DFT results

| Crystal | Space group | Theory | Result |
|---|---|---|---|
| monoclinic Cu₉O₈ | P2/m, monoclinic | r²SCAN | volume of the unit cell (Z = 1) 208.8 Å³; volume per atom 12.28 Å³ |
| Mg2VN3 | Cmc21 | r²SCAN | volume of the unit cell 287.8 Å³; number of atoms in the cell 24 |
| hexagonal Ti₆HfAl | P-6m2, hexagonal | optB88-vdW | volume of the unit cell (8 atoms) 140.3 Å³ |
| tetragonal Ni₂SSe | P-4m2, tetragonal | PBE | volume of the unit cell (4 atoms) 69.82 Å³ |
| triclinic Ta₃NbS₁₀ | P1, triclinic | PET-OMAD-S (machine-learned potential) | volume of the unit cell (14 atoms) 285.6 Å³; volume per atom 20.40 Å³ |
| monoclinic AgRu(SO₄)₂ | C2/m, monoclinic | r²SCAN | volume of the unit cell 304.6 Å³; number of atoms in the cell 24 |
| rhombohedral ZrNbP₂ | R3m, rhombohedral | MACE-MPA-0 (machine-learned potential) | volume of the unit cell (hexagonal axes, 12 atoms) 204.5 Å³ |
| V4Ni3 | P6/mmm | BEEF-vdW | volume of the unit cell 86.16 Å³; number of atoms in the cell 7; volume per atom 12.31 Å³ |
| spinel-type beryllium phosphorus nitride | - | HSE06 | volume of the unit cell (56 atoms) 417.8 Å³ |
| Zr2HfCN2 | P3m1 | vdW-DF-cx | volume of the unit cell 72.68 Å³; number of atoms in the cell 6 |
| triclinic Cu₄SnTe₄ | P-1, triclinic | r2SCAN+rVV10 | volume of the unit cell 1767 Å³; number of formula units Z 8 |
| monoclinic Zn₃Cd₂S₂Te₃ | Cm, monoclinic | HSE06 | volume of the unit cell 547.1 Å³; number of atoms in the cell 20 |
| rhombohedral MgCd₄O₅ | R3m, rhombohedral | MACE-MPA-0 (machine-learned potential) | volume of the unit cell (hexagonal axes) 481.7 Å³; number of formula units Z 3 |
| rhombohedral TaRu | R-3m, rhombohedral | SevenNet-0 (machine-learned potential) | volume of the unit cell (hexagonal axes, 6 atoms) 99.27 Å³; volume per atom 16.54 Å³ |
| monoclinic Li₄Pb₂S₅O | Cm, monoclinic | SevenNet-0 (machine-learned potential) | volume of the unit cell (24 atoms) 506.1 Å³ |
| rhombohedral Ga₃AlAs₄ | R3m, rhombohedral | PBE | volume of the unit cell (hexagonal axes, 24 atoms) 579.5 Å³; volume per atom 24.15 Å³ |